crystal & space group & method & result \\
\hline
TaVO5 & P21/m & PET-OMAD-S (machine-learned potential) & conventional cell volume 179.3 Å³; number of formula units Z 2; volume per atom 12.81 Å³ \\
KSeO2H & P21/m & HSE & conventional cell volume 182.8 Å³; number of formula units Z 2 \\
RbCrTi3O8 & Cm & PBE+U & conventional cell volume 316.4 Å³; number of formula units Z 2; volume per atom 12.17 Å³ \\
HfRuSi & P-62m & r²SCAN & conventional cell volume 139.6 Å³; number of atoms in the cell 9 \\
Ag2HgSiTe4 & I-42m & HSE & conventional cell volume (Z = 2) 506.8 Å³ \\
Cd3ZnO4 & Pmm2 & SevenNet-l3i5 (machine-learned potential) & conventional cell volume 120.4 Å³; number of formula units Z 1 \\
Nb2AlSiGe & Imm2 & optPBE-vdW & conventional cell volume (10 atoms) 163.5 Å³ \\
ZrICl2 & Pmmn & r2SCAN+rVV10 & conventional cell volume 505.6 Å³; number of atoms in the cell 16 \\